[r²SCAN] TiNiGe [P63mc]: energy of formation = -0.7 eV/atom
[r²SCAN] LaRu2Ga2 [I4/mmm]: energy of formation = -0.5 eV/atom
[r2SCAN+U] CrFO3V [P1, No. 1]: energy of formation = -2.5 eV/atom
[GGA-PBEsol] InAlP2 [P3m1]: energy of formation = -0.4 eV/atom
[r²SCAN] NbW3B2 [Fmm2]: energy of formation = -0.3 eV/atom
[r²SCAN] CuF4 [Cmce]: energy of formation = -1.2 eV/atom
[r²SCAN] TeS2 [P-3m1]: energy of formation = 0.1 eV/atom
[LAK] NbWO4 (niobium tungsten oxide) [Cmmm, No. 65] (remark: doubtful: it includes the strain energy of another functional's geometry): energy of formation = -2.4 eV/atom
[r²SCAN] Fe5GaSi4 (iron gallium silicide) [R-3m, No. 166]: energy of formation = -0.2 eV/atom
[r²SCAN] CNi2SiTa3 [Fd-3m, No. 227]: energy of formation = -0.6 eV/atom
[r2SCAN+rVV10] F4NaSeTa [Cc, No. 9]: energy of formation = -2.8 eV/atom
[r2SCAN+U] Tl3CoO6 (thallium cobalt oxide) [Cmc21, No. 36]: energy of formation = -0.9 eV/atom
[r²SCAN] KInH3 (potassium indium hydride) [Pm-3m, No. 221]: energy of formation = 0.0 eV/atom
[r2SCAN+rVV10] HgTeO3 (mercury(II) tellurite) [P21, No. 4]: energy of formation = -0.8 eV/atom; vs experimental value: HgTeO3 (phase not stated): formation enthalpy -441.62 kJ/mol, or -0.91542 eV/atom
[r²SCAN] K4Li5Au [I4/mmm]: energy of formation = -0.1 eV/atom
[GGA-PBE] Ti2TaWCo8 [P3m1]: energy of formation = -0.2 eV/atom
[r2SCAN+U+rVV10] Mn2O3 (manganese sesquioxide) [Cc, No. 9]: energy of formation = -2.0 eV/atom; vs experimental value: Mn2O3 (cubic, Ia-3): formation enthalpy -959 kJ/mol
[PET-OMAD-S (machine-learned potential)] SiC (silicon carbide) [P3m1, No. 156]: energy of formation = -0.3 eV/atom; vs experimental value: SiC (cubic, beta, F-43m): formation enthalpy -65.3 kJ/mol (298.15 K)
[MACE-MPA-0 (machine-learned potential)] Mg3CdPb2O8 (magnesium cadmium lead oxide) [R-3m, No. 166]: energy of formation = -1.8 eV/atom
[r²SCAN] Ba4OSb2 [I4mm, No. 107]: energy of formation = -1.8 eV/atom
[r2SCAN+rVV10] CuGaSiTe4 [I-4, No. 82]: energy of formation = -0.2 eV/atom
[r²SCAN] SrCaMg2Si2 (strontium calcium magnesium silicide) [P21/m, No. 11]: energy of formation = -0.5 eV/atom
[r2SCAN+U] FeMn2O6Sb [R3, No. 146]: energy of formation = -1.8 eV/atom
[r2SCAN+rVV10] Mg2ZnAs2 (magnesium zinc arsenide) [I-42d, No. 122]: energy of formation = -0.6 eV/atom
[r²SCAN] CNScZr [P4/nmm, No. 129]: energy of formation = -1.5 eV/atom
[r2SCAN+rVV10] BF10PbTa [P1, No. 1]: energy of formation = -3.2 eV/atom
[r2SCAN+rVV10] Ba4Bi2O [I4mm]: energy of formation = -1.7 eV/atom
[GGA-PBEsol] Re3S3Sb2 [P-62m, No. 189]: energy of formation = 0.3 eV/atom
[HSE] TlScS2 (thallium scandium sulfide) [R3m, No. 160]: energy of formation = -1.5 eV/atom
[r²SCAN] CsFeO2 (cesium iron oxide) [Pnma, No. 62]: energy of formation = -1.8 eV/atom
[r²SCAN] Br4Ca2Cl3Cs3 [I4/mmm, No. 139]: energy of formation = -2.3 eV/atom
[r²SCAN] Na3Hg2 [P42/mnm]: energy of formation = -0.2 eV/atom; vs experimental value: formation enthalpy -94.4 kJ/mol, or -0.196 eV/atom